DFT results

Cs2ZnCl4 (space group I4/mmm) / r2SCAN+D3(BJ)-ATM / cell volume (Z = 2) 427.1 Å³
TiW7 (space group P4/mmm) / EAM (force field) / cell volume 128.4 Å³ / number of atoms in the cell 8
CsLu5Se8 (space group C2/m) / r2SCAN+rVV10 / cell volume (28 atoms) 790.7 Å³
Hf2PtSe4Te2 (space group Cm) / r2SCAN+D3(BJ) / cell volume (18 atoms) 463.6 Å³
Li2Zr5S8 (space group C2/m) / DFT (r2SCAN) / cell volume (Z = 2) 565.2 Å³
NbCuRhAl (space group P4mm) / DFT (r2SCAN) / cell volume 56.64 Å³ / number of formula units Z 1
Na2AuAs (space group Cmcm) / DFT (PBEsol) / cell volume (16 atoms) 355.1 Å³ / volume per atom 22.19 Å³
NaFeO6Br (space group P312) / MACE-MPA-0+D3(BJ) (machine-learned potential) (remark: doubtful: it relaxed to a cell whose proportions differ from the given one's by over 8%) / cell volume 107.6 Å³ / number of formula units Z 1